Simulation summary

| Formula | Symmetry | Method | Formation energy per atom [eV/atom] |
|---|---|---|---|
| BaSr2BN3 | No. 123 | DFT (LDA) | -1.34 |